Simulation summary

We ran r2SCAN+rVV10 on CsPtS2 (Cmcm) and found that its mean Bader effective charge Q_B of Cs is 0.84 e, its mean Bader effective charge Q_B of Pt is 0.28 e and its mean Bader effective charge Q_B of S is -0.56 e.
When Li2LaInO4 (I-42m) is calculated with DFT (r2SCAN), the mean Bader effective charge Q_B of Li is 0.89 e, the mean Bader effective charge Q_B of La is 2.10 e, the mean Bader effective charge Q_B of In is 1.80 e and the mean Bader effective charge Q_B of O is -1.42 e.
When Ca6Mg6Sr (Immm) is calculated with DFT (r2SCAN), the mean Bader effective charge Q_B of Sr is 1.14 e, the mean Bader effective charge Q_B of Ca is 1.11 e and the mean Bader effective charge Q_B of Mg is -1.30 e.
When C14H22N8O12 (P-1) is calculated with r2SCAN+rVV10, the mean Bader effective charge Q_B of C is 0.23 e, the mean Bader effective charge Q_B of H is 0.24 e, the mean Bader effective charge Q_B of O is -0.58 e and the mean Bader effective charge Q_B of N is -0.19 e.
When CoNiRh4 (C2/m) is calculated with DFT (r2SCAN), the mean Bader effective charge Q_B of Co is 0.43 e, the mean Bader effective charge Q_B of Ni is 0.16 e and the mean Bader effective charge Q_B of Rh is -0.15 e.
We ran r2SCAN+rVV10 on RhSb2Y6 (P-62m) and found that its mean Bader effective charge Q_B of Y is 1.29 e, its mean Bader effective charge Q_B of Rh is -3.30 e and its mean Bader effective charge Q_B of Sb is -2.21 e.
When BrCl3CsRe (Ama2) is calculated with r2SCAN+rVV10, the mean Bader effective charge Q_B of Cs is 0.88 e, the mean Bader effective charge Q_B of Re is 1.25 e, the mean Bader effective charge Q_B of Br is -0.37 e and the mean Bader effective charge Q_B of Cl is -0.58 e.
When VMnIrGa (I-4m2) is calculated with DFT (r2SCAN), the mean Bader effective charge Q_B of V is 1.04 e, the mean Bader effective charge Q_B of Mn is 0.42 e, the mean Bader effective charge Q_B of Ir is -1.55 e and the mean Bader effective charge Q_B of Ga is 0.09 e.